{"compound": "Cu₃Ca₂Si", "space_group": "R3̄m", "method": "r2SCAN meta-GGA", "convex hull distance ΔE_hull [meV atom⁻¹]": 94, "cohesive energy Ec [eV/atom]": 3.63, "density of states at the Fermi energy [per eV per atom]": 0.41, "band value of the electronic specific heat coefficient [mJ/(mol K²)]": 5.76, "D_calc [g cm⁻³]": 4.87}
{"compound": "In₂Mg₄Ba", "space_group": "R3̄m", "method": "r2SCAN meta-GGA", "convex hull distance ΔE_hull [meV atom⁻¹]": 18, "cohesive energy Ec [eV/atom]": 2.24, "density of states at the Fermi energy [per eV per atom]": 0.40, "band value of the electronic specific heat coefficient [mJ/(mol K²)]": 6.58, "D_calc [g cm⁻³]": 3.91}
{"compound": "PtBiTe", "space_group": "Pmn2₁", "expt.": "PtBiTe (maslovite, Pa-3): density 11.81 g/cm³", "method": "r2SCAN+rVV10", "convex hull distance ΔE_hull [meV atom⁻¹]": 15, "cohesive energy Ec [eV/atom]": 4.08, "density of states at the Fermi energy [per eV per atom]": 0.51, "band value of the electronic specific heat coefficient [mJ/(mol K²)]": 3.63, "D_calc [g cm⁻³]": 11.3, "SOC-corrected formation energy [eV/atom]": -0.287}
{"compound": "ZrY₂Rb₃S₆", "space_group": "C2/m", "method": "r2SCAN+rVV10", "convex hull distance ΔE_hull [meV atom⁻¹]": 39, "cohesive energy Ec [eV/atom]": 4.98, "density of states at the Fermi energy [per eV per atom]": 0.39, "band value of the electronic specific heat coefficient [mJ/(mol K²)]": 10.9, "D_calc [g cm⁻³]": 3.87}
{"compound": "Zn₅Cu₃", "space_group": "P4/mmm", "method": "r2SCAN meta-GGA", "convex hull distance ΔE_hull [meV atom⁻¹]": 41, "cohesive energy Ec [eV/atom]": 2.46, "density of states at the Fermi energy [per eV per atom]": 0.22, "band value of the electronic specific heat coefficient [mJ/(mol K²)]": 4.08, "D_calc [g cm⁻³]": 8.39}
{"compound": "Ca2Ni3IrSi4", "space_group": "P-4m2", "method": "r2SCAN meta-GGA", "convex hull distance ΔE_hull [meV atom⁻¹]": 10, "cohesive energy Ec [eV/atom]": 5.13, "density of states at the Fermi energy [per eV per atom]": 0.36, "band value of the electronic specific heat coefficient [mJ/(mol K²)]": 8.5, "D_calc [g cm⁻³]": 6.12, "SOC-corrected formation energy [eV/atom]": -0.732}
{"compound": "V₅P₃", "space_group": "P6₃/mcm", "method": "r2SCAN meta-GGA", "convex hull distance ΔE_hull [meV atom⁻¹]": 63, "cohesive energy Ec [eV/atom]": 5.04, "density of states at the Fermi energy [per eV per atom]": 0.78, "band value of the electronic specific heat coefficient [mJ/(mol K²)]": 14.72, "D_calc [g cm⁻³]": 5.81}
{"compound": "Hf5AuSb3", "space_group": "P63/mcm", "method": "r2SCAN meta-GGA", "convex hull distance ΔE_hull [meV atom⁻¹]": 0.0, "cohesive energy Ec [eV/atom]": 5.35, "density of states at the Fermi energy [per eV per atom]": 0.37, "band value of the electronic specific heat coefficient [mJ/(mol K²)]": 7.92, "D_calc [g cm⁻³]": 12.87, "SOC-corrected formation energy [eV/atom]": -0.600}
{"compound": "ZnPt₄Pd₃", "space_group": "C2/m", "method": "r2SCAN meta-GGA", "convex hull distance ΔE_hull [meV atom⁻¹]": 19, "cohesive energy Ec [eV/atom]": 4.76, "density of states at the Fermi energy [per eV per atom]": 1.19, "band value of the electronic specific heat coefficient [mJ/(mol K²)]": 22.40, "D_calc [g cm⁻³]": 16.22, "SOC-corrected formation energy [eV/atom]": -0.196}
{"compound": "Al₃RuNi₂", "space_group": "P4/mmm", "method": "r2SCAN meta-GGA", "convex hull distance ΔE_hull [meV atom⁻¹]": 33, "cohesive energy Ec [eV/atom]": 5.11, "density of states at the Fermi energy [per eV per atom]": 0.32, "band value of the electronic specific heat coefficient [mJ/(mol K²)]": 4.56, "D_calc [g cm⁻³]": 6.72}
{"compound": "Mg8Ag2Ga", "space_group": "Immm", "method": "r2SCAN meta-GGA", "convex hull distance ΔE_hull [meV atom⁻¹]": 27, "cohesive energy Ec [eV/atom]": 2.13, "density of states at the Fermi energy [per eV per atom]": 0.28, "band value of the electronic specific heat coefficient [mJ/(mol K²)]": 7.3, "D_calc [g cm⁻³]": 3.59}
{"compound": "Sn₂Pr", "space_group": "Cmmm", "method": "r2SCAN meta-GGA", "remark": "4f levels left out", "convex hull distance ΔE_hull [meV atom⁻¹]": 0.0, "density of states at the Fermi energy [per eV per atom]": 0.40, "band value of the electronic specific heat coefficient [mJ/(mol K²)]": 2.82, "D_calc [g cm⁻³]": 7.31, "SOC-corrected formation energy [eV/atom]": -0.684}